DFT results

formula  space group  functional  result
KMn2(PO4)3  R-3  r2SCAN+U  unit-cell volume (hexagonal axes, 108 atoms) 1261 Å³; volume per atom 11.68 Å³
Al8N2P4SbAs  Fmm2  PET-OMAD-S (machine-learned potential)  unit-cell volume (64 atoms) 1179 Å³; volume per atom 18.42 Å³
MgSn3O4  I4mm  rVV10  unit-cell volume 291.4 Å³; number of atoms in the cell 16
In3Ga2AlAs6  P3m1  DFT (r2SCAN)  unit-cell volume 307.3 Å³; number of atoms in the cell 12
Pt5AgSn2  P4/mmm  DFT (r2SCAN)  unit-cell volume (8 atoms) 132.6 Å³
CaAgBi  P63mc  PET-OMat-S (machine-learned potential)  unit-cell volume 164.9 Å³; number of atoms in the cell 6
K2Ti4O9  C2/m  hybrid DFT (HSE06)  unit-cell volume (Z = 4) 802.2 Å³
Pb3Fe2F12  P-1  r2SCAN+U  unit-cell volume 479.4 Å³; number of formula units Z 2; volume per atom 14.10 Å³
Li6PO5F  F-43m  DFT (r2SCAN)  unit-cell volume 529.0 Å³; number of formula units Z 4; volume per atom 10.17 Å³
MgHg4Se2Te3  I-4m2  SevenNet-0 (machine-learned potential)  unit-cell volume (20 atoms) 672.3 Å³; volume per atom 33.62 Å³
YReC  P42/mmc  r2SCAN+rVV10  unit-cell volume (Z = 2) 100.3 Å³
Ga2AlPN2  Imm2  PET-OMAD-S (machine-learned potential)  unit-cell volume (Z = 2) 164.8 Å³